Computed values

We ran DFT-PBEsol on Fe₃Zn (space group No. 221) and found that its total spin moment per formula unit is 6.70 μB.
When VPtSe₂Te₂ (space group No. 156) is calculated with DFT (LDA) (remark: another spin order may be lower), the total spin moment per formula unit is 1.33 μB.
We ran DFT (r2SCAN) on SmAg4Cd2 (space group I4/mmm) (remark: 4f moments left out) and found that its total spin moment per formula unit is 0.00 μB.
We ran r2SCAN+rVV10 on LiMg2BiTe (space group I212121) and found that its total spin moment per formula unit is 0.00 μB.
We ran r2SCAN+rVV10 on La₂YZrO (space group No. 123) and found that its total spin moment per formula unit is 0.00 μB.
When CaCuO₂ (space group No. 12) is calculated with r2SCAN+U, the total spin moment per formula unit is 0.00 μB.
When Zr₄Ag (space group No. 139) is calculated with DFT (r2SCAN), the total spin moment per formula unit is 0.00 μB.
When Ba₂SrMn₆O₁₅ (space group No. 12) is calculated with DFT (r2SCAN) (remark: another spin order may be lower), the total spin moment per formula unit is 18.26 μB.